With r2SCAN+D3(BJ)-ATM, we obtain for the (11-20) surface of ZrCuSn (space group P63mc) (8.8 Å film) a near-Fermi-level density of states (DOS, window half-width ≈ 0.2 eV) of 0.627 states/eV per atom.
With DFT-LDA, we obtain for AuInSSe (space group P4mm) a near-Fermi-level density of states (DOS, window half-width ≈ 0.2 eV) of 0.231 states/eV per atom.
With r2SCAN meta-GGA, we obtain for Rh3Ir (space group Pm-3m, cubic) (uniaxial strain ε = -3% along [001]) a near-Fermi-level density of states (DOS, window half-width ≈ 0.2 eV) of 1.208 states/eV per atom, an average Fermi velocity of 5.301 10⁵ m/s, a strain-induced change in total energy of 14.51 meV atom⁻¹ and a σ_uniaxial (tensile > 0) of -11.01 GPa.
With optB86b-vdW, we obtain for ordered WSi0.75Ge0.25 (space group C2/m, monoclinic) (cell parameters taken from Ti4Si3Ge) (remark: doubtful: a control may not isolate what it is meant to, or may not be quite as described) a near-Fermi-level density of states (DOS, window half-width ≈ 0.2 eV) of 0.733 states/eV per atom.